Calculated properties

crystal & space group & system & functional & remark & result \\
\hline
Ta$_2$VW$_3$ intermetallic & No. 123 & - & GGA-PBEsol & - & bulk modulus 261 GPa \\
alpha-quartz germanium oxide & - & pair made of fluorine on the oxygen site and yttrium on the germanium site (F$_{O}$–Y$_{Ge}$) & r²SCAN & Y_Ge can rearrange into a lower defect & association energy ((F$_{O}$-Y$_{Ge}$)$^{1+}$ from F$_{O}^{1+}$ + Y$_{Ge}^{0}$, positive = bound) 1.39 eV; association energy ((F$_{O}$-Y$_{Ge}$)$^{0}$ from F$_{O}^{1+}$ + Y$_{Ge}^{1-}$, positive = bound) 1.92 eV; association energy ((F$_{O}$-Y$_{Ge}$)$^{2-}$ from F$_{O}^{1-}$ + Y$_{Ge}^{1-}$, positive = bound) 0.21 eV \\
Cs4CaNi3F12 & R-3m & - & r2SCAN+U & - & Pugh's ratio B/G 2.03; v$_l$ 4.22 km/s; transverse acoustic velocity 2.30 km/s; v$_m$ 2.57 km/s; Θ$_D$ 298 K; minimum lattice thermal conductivity 0.75 W/mK \\
MoTe2 & P-6m2 & - & r2SCAN with spin–orbit coupling & - & valence-band spin splitting 29 meV; energy separation of the spin-split conduction bands 0.00 meV \\
TlAsF6 & R-3 & (11-20) surface & r2SCAN+rVV10 & - & surface IP 8.87 eV \\
Sc$_4$Sb$_3$Te & No. 65 & - & r2SCAN+rVV10 & - & r2SCAN full-QHA average linear CTE at room temperature 12.1 ×10⁻⁶ K⁻¹; proportion of the positive part of the thermal expansion coefficient α at room temperature cancelled by phonons with Grüneisen parameter γ < 0, from r2SCAN with van der Waals corrections 1 % \\
NbSnSi6C4Ge4 & Amm2 & - & r²SCAN & - & formation energy from the elements 0.30 eV atom⁻¹ \\
Ga$_5$N$_4$Sb & No. 160 & - & PET-MAD-S 1.6 (machine-learned potential) & - & lowest optical-branch frequency at the BZ center (negative for an imaginary mode) 37.93 cm⁻¹ \\
thallium pyrovanadate & No. 164 & (0001)-oriented surface, outermost layer Tl, subsurface 3 O, from the bulk band edges & r²SCAN & - & surface IP 5.25 eV \\
Fe$_7$Ga$_5$Al$_{19}$ intermetallic & No. 6 & - & r²SCAN & - & total magnetic moment per atom 0.00 μB per atom \\
Ag5Au2Ga2 & C2/m & - & r²SCAN & - & unscreened Drude plasma energy 6.96 eV; lowest principal unscreened plasma frequency 5.86 eV; LSPR quality factor −ε′/ε″ (λ = 633 nm) 1.5; solar energy absorption of an opaque layer 22 %; luminous transmittance T$_{lum}$ for a 10 nm thin film 35 %; width of the energy range where the principal components of Re ε differ in sign 0.00 eV \\
thallium tantalum oxide Tl$_2$Ta$_2$O$_7$ & No. 227 & - & r²SCAN & - & solar energy absorption of an opaque layer 74 %; luminous transmittance T$_{lum}$ for a 10 nm thin film 94 %; mean imaginary dielectric constant ε₂ due to interband transitions at wavelengths of 800 to 2500 nm 11 \\
strontium scandium oxide Sr$_2$Sc$_2$O$_5$ & No. 123 & lattice parameters set to Ba$_2$Sc$_2$O$_5$ values & r²SCAN & - & lowest optical-branch frequency at the BZ center (negative for an imaginary mode) -83.93 cm⁻¹; mean high-frequency relative permittivity 3.874; static refractive index n(0) averaged over directions 1.968; signed birefringence (n$_ε$ − n$_ω$) -0.051 \\
sodium mercury gallium oxide NaHg$_2$GaO$_4$ & No. 121 & - & GGA-PBEsol & - & arithmetic mean of the Voigt and Reuss shear moduli 14.76 GPa; VRH Young's modulus 41.68 GPa; C11 110.5 GPa; C12 76.11 GPa; C13 77.29 GPa; C33 74.35 GPa \\
C$_3$H$_{12}$NNaO$_8$P$_2$ & No. 2 & oxygen vacancy defect (Vac$_{O}$), Wyckoff 2i, at 0.4 0.34 0.58 in direct coordinates & HSE06 & - & transition level ε(0/2−) measured from the VBM 5.54 eV; transition level ε(0/2−) measured down from the CBM 1.13 eV \\
rhombohedral LaOF & R-3m & F vacancy & r2SCAN with HSE06 band edges & - & zero-phonon line energy E$_{ZPL}$ for capture of a hole by the defect with charge 0 4.28 eV \\
Mg$_7$S$_5$Se$_2$ & No. 166 & -0.8% biaxial strain parallel to (0001) & r²SCAN & - & m$_e$* 0.34 m₀ \\
LiTl2AgSe2 & Ibam & - & HSE06 & - & calculated minimum direct energy gap 1.45 eV; calculated E$_g$^SOC 1.10 eV; calculated min. direct gap (incl. SOC) 1.33 eV \\
silver platinum telluride AgPtTe$_4$ & No. 12 & - & r2SCAN+rVV10 & - & interband imaginary permittivity ε″ at 3 eV 7.5; interband imaginary permittivity ε″ at 5 eV 5.1 \\
delta-WN & P-6m2 & - & G0W0@r2SCAN & - & τ$_e$ at 2 eV (G₀W₀) 5.4 fs; G0W0 electron inelastic mean free path at 2 eV 2.6 nm; G0W0 electron inelastic mean free path at 5 eV 0.6 nm; hot-hole lifetime at 2 eV (G0W0) 6.5 fs; hole λ$_{inel}$ (2 eV, G₀W₀) 2.7 nm \\
Sc$_6$Rh$_5$Cu intermetallic & No. 71 & - & r²SCAN & - & ρ × λ (worst axis) 20.1 ×10⁻¹⁶ Ω m² \\
Zr5CoSb3 & P63/mcm & - & r²SCAN & - & bulk modulus 122 GPa \\
CaAuGaAl intermetallic & No. 38 & - & r²SCAN & - & avg. Bader vol. (Ca) 13.5 Å^3; avg. Bader vol. (Au) 31.3 Å^3; avg. Bader vol. (Ga) 21.0 Å^3; avg. Bader vol. (Al) 13.1 Å^3 \\
beryllium mercury zinc selenide Be$_2$HgZnSe$_4$ & No. 8 & - & GGA-PBEsol & - & directional harmonic mean hole mass ⟨1/m$_h$*⟩⁻¹ 0.262 m₀ \\